First-principles data

Formula; Space group; Functional; Spin magnetisation [T]
VTeI; P21/m; r²SCAN + SOC; 0.27
ScNi₂B₂; No. 139; r²SCAN + SOC; 0.07